Calculations on ScSeBr (space group Pmmn) with r2SCAN+rVV10 yield a crystallographic density Dx of 4.23 g cm⁻³, an energy above the lowest-energy combination of other phases of 2 meV atom⁻¹ and a cohesive energy of 4.76 eV per atom.
Calculations on amorphous WTiAl (atomic ratio W:Ti:Al = 68:17:15) with r2SCAN meta-GGA (remark: a learned potential made the glass; some cells are partly ordered) yield a mass density ρm of 14.0 g cm⁻³.
Calculations on Ba2CaOsO6 (space group Fm-3m) with r2SCAN meta-GGA yield a crystallographic density Dx of 6.82 g cm⁻³, an energy above the lowest-energy combination of other phases of -63 meV atom⁻¹, a cohesive energy of 5.67 eV per atom and a DOS at EF of 0.52 per eV per atom.
Calculations on Cu2ZnSiSe3S (space group P1) with r2SCAN meta-GGA yield a crystallographic density Dx of 5.01 g cm⁻³, an energy above the lowest-energy combination of other phases of 5 meV atom⁻¹ and a cohesive energy of 3.59 eV per atom.
Calculations on ZrFe3Ge2 (space group P21/m) with r2SCAN meta-GGA yield a crystallographic density Dx of 7.58 g cm⁻³, an energy above the lowest-energy combination of other phases of 83 meV atom⁻¹, a cohesive energy of 4.84 eV per atom and a DOS at EF of 0.39 per eV per atom.
With r2SCAN+rVV10, we obtain for Ag3InZrTe4 (space group P-43m) (remark: elastically unstable) a crystallographic density Dx of 5.66 g cm⁻³.
Calculations on InCr2BS6 (space group P21/m) with r2SCAN+rVV10 yield a crystallographic density Dx of 3.69 g cm⁻³, an energy above the lowest-energy combination of other phases of 73 meV atom⁻¹ and a cohesive energy of 4.26 eV per atom.
With r2SCAN meta-GGA, we obtain for CaYRh6B4 (space group Pmmm) a crystallographic density Dx of 8.38 g cm⁻³.
With r2SCAN meta-GGA, we obtain for Cu2GaAlSe4 (space group P222_1) a crystallographic density Dx of 5.16 g cm⁻³, an energy above the lowest-energy combination of other phases of 1 meV atom⁻¹ and a cohesive energy of 3.70 eV per atom.
Calculations on amorphous Sn20.1Zn9.4W5.2O65.3 with r2SCAN+rVV10 (remark: a learned potential made the glass) yield a mass density ρm of 6.48 g cm⁻³.
With r2SCAN meta-GGA, we obtain for amorphous FeCoHfZr (atomic ratio Fe:Co:Hf:Zr = 35:25:20:20) (remark: a learned potential made the glass) a dens. of 9.399 g cm⁻³, a mean coordination of 12.4, a mean bond length of 2.811 Å and an energy of formation of -0.0225 eV per atom.
With r2SCAN+rVV10, we obtain for amorphous Zn23.1Si7.7W7.7O61.5 (remark: a learned potential made the glass) a mass density ρm of 5.30 g cm⁻³.
With r2SCAN meta-GGA, we obtain for In8Ga2Sn (space group C2/m) a crystallographic density Dx of 7.00 g cm⁻³.
With r2SCAN meta-GGA, we obtain for ScZrN (space group P4/mmm) a crystallographic density Dx of 5.39 g cm⁻³, an energy above the lowest-energy combination of other phases of 56 meV atom⁻¹, a cohesive energy of 6.24 eV per atom and a DOS at EF of 0.50 per eV per atom.
With r2SCAN meta-GGA, we obtain for ZnFe2GeN4 (space group Pc) a crystallographic density Dx of 5.59 g cm⁻³, an energy above the lowest-energy combination of other phases of 52 meV atom⁻¹ and a cohesive energy of 4.42 eV per atom.
With r2SCAN+rVV10, we obtain for C4H6EuN3O7 (space group P3_221) a crystallographic density Dx of 2.80 g cm⁻³.
Calculations on amorphous GeSbTeSe (atomic ratio Ge:Sb:Te:Se = 11:43:21:25) with r2SCAN+rVV10 (remark: a learned potential made the glass) yield a dens. of 5.597 g cm⁻³, a Young's modulus of 24.469 GPa, a mean coordination of 2.787, a mean bond length of 2.743 Å and an energy of formation of -0.036 eV per atom.
With r2SCAN meta-GGA, we obtain for CoMnGaCrN4 (space group Pmn2_1) a crystallographic density Dx of 5.62 g cm⁻³, an energy above the lowest-energy combination of other phases of 67 meV atom⁻¹, a cohesive energy of 4.64 eV per atom and a DOS at EF of 0.20 per eV per atom.
With r2SCAN meta-GGA, we obtain for amorphous Ni48Zr27P25 (remark: a learned potential made the glass) a dens. of 7.150 g cm⁻³ and an energy of formation of -0.757 eV per atom.
With DFT (PBEsol), we obtain for Nb3Mn3C (space group Fd-3m) a crystallographic density Dx of 8.36 g cm⁻³, an energy above the lowest-energy combination of other phases of 29 meV atom⁻¹ and a DOS at EF of 0.79 per eV per atom.
Calculations on amorphous CoFeNbP (atomic ratio Co:Fe:Nb:P = 36:31:8:25) with r2SCAN meta-GGA (remark: a learned potential made the glass) yield a dens. of 7.547 g cm⁻³, a mean coordination of 11.801, a mean bond length of 2.552 Å and an energy of formation of -0.229 eV per atom.
With r2SCAN+U, we obtain for CoF3 (space group C2/m) a crystallographic density Dx of 3.79 g cm⁻³ and an energy above the lowest-energy combination of other phases of 7 meV atom⁻¹. As measured, CoF3 (phase not stated) has a density of 3.88 g/cm³ (hexagonal crystals).
Calculations on amorphous AsSbTe (atomic ratio As:Sb:Te = 5:31:64) with r2SCAN+rVV10 (remark: a learned potential made the glass) yield a dens. of 5.890 g cm⁻³, a Young's modulus of 21.925 GPa, a mean coordination of 2.687, a mean bond length of 2.887 Å and an energy of formation of 0.027 eV per atom.
With a learned potential, we obtain for amorphous Al–Si–O–N (21.8 at.% Al, 16.4 at.% Si, 54.4 at.% O and 7.4 at.% N) a dens. of 2.692 g cm⁻³, an atomic number density of 80.151 atoms/nm³ and a mean cation coordination number of 4.187.